## AgPdAs2O7 [C2]
r2SCAN results
elastic constant C44: 18.9 GPa
elastic constant C55: 66.2 GPa
elastic constant C66: 12.9 GPa
elastic constant C15: -16.1 GPa
elastic constant C25: 28.7 GPa
elastic constant C35: 10.4 GPa

## TaW [P2_1/m, No. 11]
r2SCAN results
Vzz(Ta): 4.63 ×10²¹ V/m²
(Vxx − Vyy)/Vzz at the Ta site: 1
abs(CQ) for Ta: 355 MHz
highest Ta NQR frequency: 67.9 MHz
Vzz(W): 3.79 ×10²¹ V/m²
(Vxx − Vyy)/Vzz at the W site: 0.56

## F6MnSrZn [P312, No. 149]
r2SCAN+U results
rms displacement of F along c at 298 K: 0.144 Å
rms displacement of F perpendicular to c at 298 K: 0.132 Å

## Al2S4Sr [I422, No. 97], (110) biaxial strain, ε = +1.6%
r2SCAN results
min. optical phonon freq. at Γ (imag. as negative): 62.49 1/cm
⟨ε∞⟩: 4.188
long-wavelength index of refraction (isotropic average): 2.046

## IrRh5Ti2 [Amm2, No. 38]
r2SCAN results
Ti 3d projected DOS at the Fermi level (states/eV per Ti atom): 0.75
Rh 4d projected DOS at the Fermi level (states/eV per Rh atom): 0.58
Ir 5d projected DOS at the Fermi level (states/eV per Ir atom): 0.53

## IrRe [Pmma, No. 51]
G₀W₀@r2SCAN results
inelastic lifetime τ of 2 eV electrons in the G0W0 approximation: 9.9 fs
electron IMFP at 2 eV (G0W0): 4.1 nm
electron IMFP at 5 eV (G0W0): 1.9 nm
G0W0 hole lifetime at 2 eV: 14.7 fs
hole IMFP at 2 eV (G0W0): 6.4 nm

## Bi2O6Te [P2_1/c, No. 14], Cl at the O position (ClO), 4e (0.26, 0.78, 0.1)
r2SCAN with HSE06 band edges results
(+/-) defect level above the top of the valence band: 2.98 eV
(+/-) defect level below the bottom of the conduction band: 1.93 eV

## ZrNiZn4 [Pmma]
r2SCAN results
closest Ni–Zn contact distance: 2.30 Å
closest Zr–Ni contact distance: 2.51 Å
Zn–Zn nearest-neighbor distance: 2.53 Å

## C10H14O [Cmc2_1, No. 36]
r2SCAN+rVV10 results
mean Bader atomic volume of carbon: 7.5 Å^3
mean Bader atomic volume of hydrogen: 6.4 Å^3
mean Bader atomic volume of oxygen: 19.3 Å^3

## Al4CaNi2Y [Amm2, No. 38]
r2SCAN results
bulk modulus K: 81 GPa

## Ga2Mg2S5 [P-3m1, No. 164], electrons
r2SCAN with spin–orbit coupling results
S (300 K, doping 1e+18 cm⁻³): -322 uV/K
S (300 K, doping 1e+19 cm⁻³): -144 uV/K
S (300 K, doping 1e+20 cm⁻³): -40 uV/K

## AlCu2Rh2Ti3 [Pmm2, No. 25], (001) biaxial strain, ε = +0.8%
PBEsol results
cell volume per atom: 14.4 Å3/atom

## AuGaTe2 [I-42d, No. 122], cell parameters taken from AgGaTe2
HLE17 results
calculated bandgap energy: 0.00 eV

## Mo4Nb3Ti4 [C2/m, No. 12]
r2SCAN results
reflectivity at 450 nm: 55 %
reflectivity at 550 nm: 57 %
reflectivity at 633 nm: 61 %
reflectivity at 650 nm: 62 %

## Cu2Sb [Fm-3m, No. 225]
AM05 results
mean density of states in a window of roughly ±0.2 eV centred on EF: 0.369 states/eV per atom
⟨vF⟩: 9.180 10⁵ m/s

## AgBrCl4Sn2 [C2/m, No. 12]
HSE06 results
calculated bandgap energy: 3.31 eV